According to mBEEF, a neutral Pt-on-Si antisite defect in hexagonal titanium platinum silicide TiPtSi (P63mc) (36-site supercell) has a density of states within about 0.4 eV of the Fermi level of 0.413 states/eV per atom.
At the DFT-r2SCAN level, orthorhombic gadolinium osmium boride GdOsB4 (Pbam) shows a largest spin moment within a sphere of 6.93 μB and a best other order less best altermagnet of -2.9 meV per magnetic atom.
At the DFT-r2SCAN level, a Ti dopant on a vanadium site in hexagonal vanadium tungsten nitride V2W3N5 (P-6m2) (1 out of 8) shows a lattice constant a of 2.820 Å, a lattice constant c of 13.96 Å, a mean distance from the doped site to its 6 nearest neighbours of 2.123 Å and a change in volume per atom of 0.679 %.
According to DFT-r2SCAN, tetragonal rubidium calcium tantalum oxide Rb2CaTa2O7 (I4/mmm) has a field gradient Vzz (Rb) of 3.25 ×10²¹ V/m², a field gradient's asymmetry (Rb) of 0.00, a quadrupole coupling size (Rb) of 10.5 MHz, a highest NQR line (Rb) of 5.25 MHz, a field gradient Vzz (Ca) of 0.23 ×10²¹ V/m² and a field gradient's asymmetry (Ca) of 0.00.
At the DFT-r2SCAN level, monoclinic Ca-Ag-Au compound Ca3Ag2Au4 (C2/m) shows an interband ε2 (0.5 eV) of 47, an interband ε2 (0.75 eV) of 21, an interband ε2 (1 eV) of 11, an interband ε2 (1.25 eV) of 14, an interband ε2 (1.5 eV) of 15 and an interband ε2 (2 eV) of 12.
According to DFT-r2SCAN, orthorhombic Mg2UTeO8 (Cmmm) has an electron mass (along b) of 12 m_e and an electron mass (along a) of 27 m_e.
At the DFT-r2SCAN level, cubic indium trifluoride (Im-3) shows a mean Bader charge (In) of 2.26 e and a mean Bader charge (F) of -0.75 e.
According to optB86b-vdW, rhombohedral Sb2TeSe2 (R3m) has a barrier to sliding of 3.79 meV/Å² and a barrier to sliding, at the harder gap if there are two of 3.79 meV/Å².